Simulation summary

| formula | space group | functional | result |
|---|---|---|---|
| olivine-type Li₂ZnI₄ | - | r2SCAN+rVV10 | mean Bader basin volume V_Bader of Li 4.2 Å3; mean Bader basin volume V_Bader of Zn 15.4 Å3; mean Bader basin volume V_Bader of I 48.3 Å3 |
| FeB₄ | Immm, no. 71 | r2SCAN meta-GGA | mean Bader basin volume V_Bader of Fe 8.0 Å3; mean Bader basin volume V_Bader of B 7.0 Å3 |